Task: estimate the r2SCAN shifted to the HSE06 gap result for MoKSbO5 (space group P2_1/c, No. 14).
Answer: long-wavelength refractive index 1.93, high-frequency dielectric constant 3.72, refractive index at 589 nm 1.98, double refraction at long wavelengths 0.027, optical birefringence at 589 nm 0.030 and constringence 23

Task: estimate the DFT-r2SCAN result for V3ZrHf2N6 (space group P-62m, No. 189).
Answer: electronic density of states near the Fermi level (within about 0.4 eV) 0.501 states/eV per atom

Task: estimate the r2SCAN+rVV10 result for Mo2Te3Se (space group P3m1, No. 156).
Answer: specific isochoric heat capacity c_v at T = 298 K 0.215 J/(g K)

Q: What does r2SCAN+U give for CrKF4 (space group Cmcm, No. 63)?
A: The average Bader charge of K is 0.91 e, the average Bader charge of Cr is 2.09 e and the average Bader charge of F is -0.75 e.